Computed values

Holes in C5H4Cl2Cu3N3 in P21/m was studied in r2SCAN with spin–orbit coupling (remark: The undoped crystal's own electrons and holes change the coefficient by 10 μV/K or more up to 10¹⁸ per cm³ at 600 K and up to 10²⁰ at 900 K, and the second set's often at heavier doping and lower temperature too. Those values, of which some even have their sign reversed, hang on the gap, and on giving electrons and holes the same relaxation time. r2SCAN usually makes a gap too narrow. HSE06 gives these bands a gap of 2.11 eV; The holes are so heavy that they may hop rather than move in bands, which the calculation assumes), where its largest ratio of power factor to scattering time at 300 K equals 4.9 ×10¹⁰ W/(m K² s), its largest ratio of power factor to scattering time at 600 K equals 3.4 ×10¹⁰ W/(m K² s) and its largest ratio of power factor to scattering time at 900 K equals 3.0 ×10¹⁰ W/(m K² s). Within HSE06 with spin–orbit coupling, hole transport in BaInBF6 in P1, no. 1 is found to have a largest ratio of power factor to scattering time at 300 K of 9.3 ×10¹⁰ W/(m K² s), a largest ratio of power factor to scattering time at 600 K of 19 ×10¹⁰ W/(m K² s) and a largest ratio of power factor to scattering time at 900 K of 24 ×10¹⁰ W/(m K² s). Within r2SCAN with spin–orbit coupling, n-type conduction in CdAg2SiO4 in I-4, no. 82 (remark: The undoped crystal's own electrons and holes change the coefficient by 10 μV/K or more up to 10¹⁹ per cm³ at 600 K and up to 10¹⁹ at 900 K, and the second set's often at heavier doping and lower temperature too. Those values hang on the gap, and on giving electrons and holes the same relaxation time. r2SCAN usually makes a gap too narrow. HSE06 gives these bands a gap of 1.24 eV) is found to have a largest ratio of power factor to scattering time at 300 K of 2.4 ×10¹⁰ W/(m K² s), a largest ratio of power factor to scattering time at 600 K of 6.6 ×10¹⁰ W/(m K² s) and a largest ratio of power factor to scattering time at 900 K of 12 ×10¹⁰ W/(m K² s). Within HSE06 with spin–orbit coupling, holes in BaAu2(SO4)4 in C2/m (remark: The holes are so heavy that they may hop rather than move in bands, which the calculation assumes) is found to have a largest ratio of power factor to scattering time at 300 K of 7.4 ×10¹⁰ W/(m K² s), a largest ratio of power factor to scattering time at 600 K of 6.7 ×10¹⁰ W/(m K² s) and a largest ratio of power factor to scattering time at 900 K of 5.9 ×10¹⁰ W/(m K² s). Hole transport in SiAsS3 in C2/m, no. 12 was studied in HSE06 with spin–orbit coupling, where its largest ratio of power factor to scattering time at 300 K equals 13 ×10¹⁰ W/(m K² s), its largest ratio of power factor to scattering time at 600 K equals 27 ×10¹⁰ W/(m K² s) and its largest ratio of power factor to scattering time at 900 K equals 38 ×10¹⁰ W/(m K² s). Within HSE06 with spin–orbit coupling, n-type conduction in W2InRbO8 in P-3m1, no. 164 (remark: The electrons are so heavy that they may hop rather than move in bands, which the calculation assumes) is found to have a largest ratio of power factor to scattering time at 300 K of 11 ×10¹⁰ W/(m K² s), a largest ratio of power factor to scattering time at 600 K of 8.1 ×10¹⁰ W/(m K² s) and a largest ratio of power factor to scattering time at 900 K of 6.8 ×10¹⁰ W/(m K² s). Holes in CuGeON in Pmc21 was studied in r2SCAN with spin–orbit coupling (remark: The undoped crystal's own electrons and holes change the coefficient by 10 μV/K or more up to 10¹⁸ per cm³ at 900 K, and the second set's often at heavier doping and lower temperature too. Those values hang on the gap, and on giving electrons and holes the same relaxation time. r2SCAN usually makes a gap too narrow. HSE06 gives these bands a gap of 2.30 eV), where its largest ratio of power factor to scattering time at 300 K equals 8.6 ×10¹⁰ W/(m K² s), its largest ratio of power factor to scattering time at 600 K equals 18 ×10¹⁰ W/(m K² s) and its largest ratio of power factor to scattering time at 900 K equals 29 ×10¹⁰ W/(m K² s). N-type conduction in strontium zirconium oxide in Cmcm, no. 63 was studied in HSE06 with spin–orbit coupling, where its largest ratio of power factor to scattering time at 300 K equals 9.1 ×10¹⁰ W/(m K² s), its largest ratio of power factor to scattering time at 600 K equals 32 ×10¹⁰ W/(m K² s) and its largest ratio of power factor to scattering time at 900 K equals 60 ×10¹⁰ W/(m K² s). Within r2SCAN with spin–orbit coupling, n-type conduction in Ti2Ga2O7 in P21/c, no. 14 is found to have a largest ratio of power factor to scattering time at 300 K of 13 ×10¹⁰ W/(m K² s), a largest ratio of power factor to scattering time at 600 K of 16 ×10¹⁰ W/(m K² s) and a largest ratio of power factor to scattering time at 900 K of 16 ×10¹⁰ W/(m K² s). Within HSE06 with spin–orbit coupling, holes in Sr2Ca2As2O in I4/mmm is found to have a largest ratio of power factor to scattering time at 300 K of 6.9 ×10¹⁰ W/(m K² s), a largest ratio of power factor to scattering time at 600 K of 17 ×10¹⁰ W/(m K² s) and a largest ratio of power factor to scattering time at 900 K of 30 ×10¹⁰ W/(m K² s). Within HSE06 with spin–orbit coupling, electrons in SnICl in Pnma is found to have a largest ratio of power factor to scattering time at 300 K of 10 ×10¹⁰ W/(m K² s), a largest ratio of power factor to scattering time at 600 K of 27 ×10¹⁰ W/(m K² s) and a largest ratio of power factor to scattering time at 900 K of 42 ×10¹⁰ W/(m K² s). Within HSE06 with spin–orbit coupling, n-type conduction in post-aragonite strontium carbonate is found to have a largest ratio of power factor to scattering time at 300 K of 37 ×10¹⁰ W/(m K² s), a largest ratio of power factor to scattering time at 600 K of 63 ×10¹⁰ W/(m K² s) and a largest ratio of power factor to scattering time at 900 K of 75 ×10¹⁰ W/(m K² s).